| Compound | Symmetry | Theory | Total spin moment [μB/formula unit] |
|---|---|---|---|
| Al3C2N | R-3m, No. 166 | r2SCAN | 0.00 |